DFT results

When rhombohedral LaYSbP (space group R3m, no. 160) is calculated with optB88-vdW, the unit cell volume (hexagonal axes, Z = 3) is 344.4 Å³ and the volume per atom is 28.70 Å³.